First-principles data

crystal & space group & theory & result \\
\hline
Ta$_{3}$Ti$_{2}$Ge$_{3}$ & P6$_{3}$/mcm & DFT (r2SCAN) & C$_{abs}$/V of a small sphere in water (400–700 nm) 12 μm²/μm³; C$_{abs}$/V of a small sphere in water (700–1350 nm) 5.2 μm²/μm³ \\
Cmcm La3TaO7(100) on I4/mmm Sr2ZnN2(001) & - & r²SCAN+rVV10 & work of separation per unit area 1.12 J m⁻²; minimum distance across the interface d$_{min}$ 2.44 Å; interface dipole (ID) -0.47 eV \\